{"compound": "AuSn5Se4", "space_group": "I4/mmm", "method": "r²SCAN+rVV10", "total spin moment [μB per formula unit]": 0.00}
{"compound": "LuMn2O5(OH)", "space_group": "Cm", "method": "DFT (r2SCAN)", "total spin moment [μB per formula unit]": 0.00}
{"compound": "wolframite nickel tungstate", "method": "PBEsol+SOC", "remark": "other calculations of this phase find no net moment", "total spin moment [μB per formula unit]": 2.00}
{"compound": "FeCoPt6", "space_group": "Fm-3m", "method": "r²SCAN+rVV10", "remark": "another spin order may be lower", "total spin moment [μB per formula unit]": 7.42}